crystal & space group & functional & result & measured \\
\hline
orthorhombic BaSiO₃ & - & r2SCAN shifted to the HSE06 gap & index of refraction for a-polarized light (589 nm) 1.68; refractive index along the b axis at 589 nm 1.68; nc(589 nm) 1.69 & refractive index = 1.67 \\
ZnGdAsO & No. 129 & r2SCAN shifted to the HSE06 gap & ordinary refractive index at 589 nm 3.46; nc(589 nm) 3.16 & - \\
K₂Ag₂ThTe₄ (potassium silver thorium telluride) & No. 12 & r2SCAN+rVV10 shifted to the HSE06 gap & refractive index n for 589 nm light polarised at 33° to the c axis 2.96; principal refractive index at 589 nm (13° from a) 3.20; refractive index along the b axis at 589 nm 3.24 & - \\
Fr-Ga compound Fr₂Ga₃ & No. 139 & r2SCAN shifted to the HSE06 gap & ordinary refractive index at 589 nm 3.79; nc(589 nm) 3.36 & - \\
Na₂AgNpO₆ (sodium silver neptunium oxide) & No. 12 & r2SCAN shifted to the HSE06 gap & index of refraction for 589 nm light polarized perpendicular to the bc-plane 2.12; refractive index along the b axis at 589 nm 3.08; nc(589 nm) 3.16 & - \\
Cs2ZrSe3 & Cmcm & r2SCAN+rVV10 shifted to the HSE06 gap & index of refraction for a-polarized light (589 nm) 2.27; refractive index along the b axis at 589 nm 2.34; nc(589 nm) 3.08 & - \\
YMgAlSe4 & Imma & r2SCAN+rVV10 shifted to the HSE06 gap & index of refraction for a-polarized light (589 nm) 2.69; refractive index along the b axis at 589 nm 2.61; nc(589 nm) 2.62 & - \\
Rb₃GdBr₆ (rubidium gadolinium bromide) & No. 5 & r2SCAN+rVV10 shifted to the HSE06 gap & RI (λ = 589 nm, ⊥ ab plane) 1.59; index of refraction for a-polarized light (589 nm) 1.60; refractive index along the b axis at 589 nm 1.60 & - \\